Calculated properties

Within hybrid DFT (HSE06), LuCd2 (space group P6/mmm) is found to have a density of states within about 0.2 eV of the Fermi energy of 0.496 states/eV per atom and a Fermi-surface average of vF of 7.663 10⁵ m/s. Electrons in PtSnS4 (space group C2/m) was studied in r2SCAN + spin-orbit coupling, where its thermoelectric power at 300 K and a carrier density of 1e+18 cm⁻³ equals -622 μV/K, its thermoelectric power at 300 K and a carrier density of 1e+19 cm⁻³ equals -424 μV/K, its thermoelectric power at 300 K and a carrier density of 1e+20 cm⁻³ equals -238 μV/K and its thermoelectric power at 300 K and a carrier density of 1e+21 cm⁻³ equals -101 μV/K. hexagonal CdBr2(0001) [4H polytype] with a tetragonal AlInP2(100) [zincblende (110)] overlayer was studied in r2SCAN+rVV10, where its work of separation (WoS) equals 0.18 J/m², its shortest interatomic distance across the interface equals 3.52 Å and its interfacial dipole energy equals 0.14 eV. monoclinic YCuGa (space group #12) was studied in DFT (r2SCAN), where its C46 equals 12.9 GPa. K2NiF4-type Ba2ZrO4 (strained +6.75% in shear between [110] and [001]) was studied in GLLB-SC, where its calculated direct band gap equals 6.016 eV. Within DFT-PBEsol, triclinic RbGaF3 (space group #2) is found to have a mean clamped-ion dielectric constant of 2.243 and a long-wavelength index of refraction (isotropic average) of 1.498. Within DFT (r2SCAN), monoclinic ZrCo2B2 (space group #11) is found to have a bare conduction-electron plasma energy Ep of 3.28 eV, a minimum unscreened plasma energy over polarizations of 2.27 eV, a lowest bulk plasmon energy of 19.96 eV, a fraction of incident sunlight absorbed by an opaque specimen of 42 %, a visible light transmittance of a 10 nm film of 21 % and a hyperbolic bandwidth of 0.00 eV. Within AM05, InAl3As2Sb2 (space group R3m) (+3% biaxial strain in the (0001) plane) is found to have a calculated band gap of 0.34 eV. rhombohedral SnSiO3 (space group #148) was studied in r2SCAN+rVV10, where its C15 equals -8.6 GPa. Within DFT (r2SCAN), cubic ScZrNiPt (space group #216) is found to have a g(EF) of 0.77 per eV per atom. Within DFT-PBEsol, cubic TaMn4Rh (space group #216) is found to have a bulk modulus B0 of 292 GPa. tetragonal Ba2SrMg (space group #99) was studied in DFT (r2SCAN), where its bare conduction-electron plasma energy Ep equals 2.17 eV, its minimum unscreened plasma energy over polarizations equals 1.26 eV, its lowest bulk plasmon energy equals 7.30 eV, its quasi-static Q_LSPR (−ε1/ε2) at 633 nm equals 0.72, its fraction of incident sunlight absorbed by an opaque specimen equals 42 % and its visible light transmittance of a 10 nm film equals 51 %. Mo2Te3Se (space group P3m1) was studied in r2SCAN+rVV10, where its molybdenum 4d occupation number per atom equals 5.4, its band center ε_4d − E_VBM of occupied Mo states equals -2.58 eV, its tellurium 5s occupation number per atom equals 1.8, its band center ε_5s − E_VBM of occupied Te states equals -11.50 eV, its tellurium 5p occupation number per atom equals 4.1 and its band center ε_5p − E_VBM of occupied Te states equals -3.29 eV. monoclinic Mg8RhBi2 (space group #12) was studied in DFT (r2SCAN), where its C46 equals -3.8 GPa. Within hybrid DFT (HSE06), neutral Mg on the Cd site (Mg_Cd) (site 2 of 2) in tetragonal ordered Mg0.625Cd0.375S (space group #81) (supercell size: 32 atoms, reference: pure elements) is found to have a defect formation enthalpy ΔHf of -1.59 eV. Within DFT (r2SCAN), Ba3Lu4O9 (space group R3) is found to have a ratio of bulk modulus to shear modulus of 2.08, a vl of 4.94 km s⁻¹, a shear-wave speed cs of 2.68 km s⁻¹, an average sound velocity of 2.99 km s⁻¹, a Debye temperature (ΘD) of 352 K and a lower limit of lattice thermal conductivity of 0.90 W/m·K. Within hybrid DFT (HSE06), trigonal Ca2GeI6 (space group #162) is found to have a calculated band gap of 3.75 eV. Within DFT (r2SCAN), K2Ti2O5 (space group C2/m) is found to have an average volume per atom of 15.6 Å³ per atom. Within DFT (r2SCAN), monoclinic ordered BeGeAs0.5P1.5 (space group #5) (temperature: 300, carriers: holes, doping: 19) is found to have an AMSET-calculated p-type mobility at 300 K along the axis with the second-highest mobility of 540 cm2/V·s, a relative contribution of polar optical phonons to hole scattering in the pure crystal at 300 K of 85 %, a 1/τ_POP (holes, pure crystal, 300 K) of 7.0 per ps, a μp from AMSET at 300 K and 10¹⁹ holes/cm³ of 137 cm2/V·s, an AMSET-predicted p-type electrical conductivity at a carrier density of 10¹⁹ cm⁻³ and T = 300 K of 220 S/cm and a maximum p-type power factor along the best axis at 300 K from AMSET of 27.2 μW/(cm K²). Within r2SCAN+rVV10, trigonal BiHfSe (space group #156) is found to have a calculated band gap including spin-orbit coupling of 0.00 eV. Within r2SCAN+U, monoclinic Ca3CoMnO6 (space group #15) is found to have a ⟨V_Bader⟩(Ca) of 11.3 Å^3, a ⟨V_Bader⟩(Co) of 10.5 Å^3, a ⟨V_Bader⟩(Mn) of 6.4 Å^3 and a ⟨V_Bader⟩(O) of 12.7 Å^3. Within DFT (r2SCAN), tetragonal Rh4Zn (space group #87) is found to have a bulk modulus B0 of 242 GPa. monoclinic ScPd2 (space group #12) was studied in DFT (r2SCAN), where its minimum Sc–Pd interatomic distance equals 2.75 Å. Within r2SCAN+rVV10, cubic K8AlSb4 (space group #227) is found to have an Al-site Vzz of 0.00 ×10²¹ V/m², a Sb-site Vzz of 16.8 ×10²¹ V/m², a η of the EFG at Sb of 0.00, a modulus of the antimony nuclear quadrupole coupling e²Qq/h of 220 MHz and a highest pure quadrupole resonance frequency of antimony of 66.1 MHz. Within DFT (r2SCAN), trigonal Au2Ga3 (space group #164) is found to have a Fermi-level DOS including spin-orbit effects of 0.33 per eV per atom. Within DFT (r2SCAN), tetragonal Ca2CuAu4Ge3 (space group #115) is found to have a ⟨V_Bader⟩(Ca) of 14.4 Å^3, a ⟨V_Bader⟩(Cu) of 14.9 Å^3, a ⟨V_Bader⟩(Au) of 25.2 Å^3 and a ⟨V_Bader⟩(Ge) of 18.6 Å^3. NaInSn2 (space group P212121) was studied in r2SCAN+rVV10, where its mass density equals 5.28 g/cm³, its energy relative to competing phases equals 5 meV atom⁻¹ and its cohesive energy equals 2.89 eV/atom. Within r2SCAN + spin-orbit coupling, SrCuSbTe3 (space group P21/m) (remark: The undoped crystal's own electrons and holes change the coefficient by 10 μV/K or more up to 10¹⁹ per cm³ at 600 K and up to 10²⁰ at 900 K, and the second set's often at heavier doping and lower temperature too. Those values, of which some even have their sign reversed, hang on the gap, and on giving electrons and holes the same relaxation time. r2SCAN usually makes a gap too narrow. HSE06 gives these bands a gap of 0.89 eV) is found to have a thermopower of the undoped material at 300 K assuming DOS-proportional scattering of -716 μV/K, a thermopower of the undoped material at 600 K assuming DOS-proportional scattering of -336 μV/K and a thermopower of the undoped material at 900 K assuming DOS-proportional scattering of -199 μV/K. Cu14GeSi (space group Amm2) was studied in DFT (r2SCAN), where its plasma frequency ωp equals 6.34 eV, its rms electron group velocity at EF equals 7.90 ×10⁵ m/s, its ρ0 × λ equals 10.3 ×10⁻¹⁶ Ω m², its smallest intraband plasma frequency equals 5.75 eV, its maximum plasma frequency equals 6.74 eV and its best-axis ρλ equals 9.30 ×10⁻¹⁶ Ω m². Within DFT-PBEsol, tetragonal aluminum niobate (space group #109) is found to have a static dielectric constant κ of 104.1. Measurements on AlNbO4 (C2/m) find a static permittivity of 12 (ceramic, microwave frequency). orthorhombic RhPd14Cu (space group #38) was studied in DFT (r2SCAN), where its average Rh Bader charge equals 0.09 e, its average Pd Bader charge equals -0.03 e and its average Cu Bader charge equals 0.30 e. EuMnI4 (space group P2/m) was studied in r2SCAN+U+rVV10 shifted to the HSE06 gap, where its long-wavelength limit of the optical refractive index n∞ equals 2.00, its ε∞ equals 3.99, its real part of the complex refractive index at 589 nm equals 2.08, its birefringence in the long-wavelength limit equals 0.075, its Δn(589 nm) equals 0.128 and its photon energy at which the direct absorption coefficient reaches 1 μm⁻¹ equals 2.60 eV.